formula & symmetry & functional & remark & energy of mixing from ZrNb3O6 and ZrTa3O6 in the R-3 structure [meV/atom] \\
\hline
Zr2Ta5NbO12 & P1, no. 1 & AM05 & doubtful: it includes the strain energy of another functional's geometry & -1.938 \\